{"formula": "Nb2Ir2In", "sg": "P4/mbm, #127", "case": "(100) face, 3.8 Å thick layer", "xc": "DFT (r2SCAN)", "DOS within ~0.2 eV of EF [states/eV per atom]": 0.959}
{"formula": "BaPdLi2", "sg": "R-3m", "xc": "r2SCAN+SOC", "E_form [eV/atom]": -0.2}